DFT results

According to DFT (PBEsol), Nb3WTi2C6 [P-3m1, No. 164] has a volume of the unit cell (Z = 1) of 126.2 Å³.
According to DFT (r2SCAN), CdMnPoO6 [P-31c, No. 163] has a volume of the unit cell (Z = 2) of 225.0 Å³.
At the SCAN+rVV10 level, MgYPt2 [Fm-3m] shows a volume of the unit cell of 289.0 Å³ and a number of formula units Z of 4.
According to r2SCAN+D4, MoTeS [P21/m, No. 11] has a volume of the unit cell of 135.4 Å³ and a number of atoms in the cell of 6.
At the r2SCAN+rVV10 level, Ca2FeO3Br [I4mm, No. 107] shows a volume of the unit cell (14 atoms) of 224.0 Å³.
At the DFT (r2SCAN) level, La2Au4Zn3Cd [C222, No. 21] shows a volume of the unit cell of 430.0 Å³ and a number of atoms in the cell of 20.
According to DFT (r2SCAN), D019 Ti3Ga [P63/mmc] has a volume of the unit cell of 129.3 Å³ and a number of formula units Z of 2.
At the DFT (r2SCAN) level, NbBeB [Pmma, No. 51] shows a volume of the unit cell (6 atoms) of 60.72 Å³.